First-principles data

Formula  Symmetry  Method  Result
NbSiC₂  P6₃mc, No. 186  r2SCAN  unit cell volume 98.44 Å³; number of formula units Z 2
Ba₂Ag₅Al₃  Ibam, No. 72  r2SCAN  volume of the conventional unit cell (40 atoms) 953.2 Å³
Ag₃Zn₄Fe₃S₁₀  Pmm2, No. 25  r2SCAN  volume of the unit cell 407.8 Å³; number of atoms in the cell 20; volume per atom 20.39 Å³
CaAgGa3  I-4m2  LDA  unit cell volume 188.2 Å³; number of atoms in the cell 10; volume per atom 18.82 Å³
MgAgZn₂Se₄  I-42m, No. 121  PET-OMAD-S (machine-learned potential)  unit cell volume (16 atoms) 382.0 Å³
Ti₅VIr₆  Immm, No. 71  r2SCAN  cell volume V 353.8 Å³; number of formula units Z 2
CaAlGeO4F  C2/c  SevenNet-l3i5 (machine-learned potential)  cell volume (32 atoms) 379.1 Å³
La2MgN  Imma  r2SCAN+rVV10  cell volume (Z = 4) 441.9 Å³; volume per atom 27.62 Å³
Nb₂TaRu₃  P4/mmm, No. 123  vdW-DF-cx  volume of the conventional unit cell 93.52 Å³; number of atoms in the cell 6
In₄AlPSb₄  Imm2, No. 44  MACE-MPA-0 (machine-learned potential)  volume of the conventional unit cell 646.2 Å³; number of formula units Z 2; volume per atom 32.31 Å³
IrCu₂Al₃  Fmm2, No. 42  PET-OMat-S (machine-learned potential)  cell volume 336.1 Å³; number of atoms in the cell 24
ZnTe (zinc telluride)  P6₂22, No. 180  MACE-MPA-0+D3(BJ) (machine-learned potential)  cell volume (Z = 3) 152.4 Å³